crystal & space group & theory & result \\
\hline
IrCo$_{8}$ & I4/mmm & DFT-r2SCAN & volume of the unit cell 204.9 Å³; number of formula units Z 2 \\
Ge$_{3}$Bi$_{2}$Te$_{6}$ & R-3m & DFT (LDA) & unit cell volume (hexagonal axes, 33 atoms) 965.4 Å³ \\
Ba2SrFe2SnO9 & P-3m1 & MACE-MPA-0 (machine-learned potential) & conventional cell volume 200.1 Å³; number of atoms in the cell 15 \\
CeP$_{2}$ & P2$_{1}$/c & r²SCAN+rVV10 & unit-cell volume 257.2 Å³; number of atoms in the cell 12 \\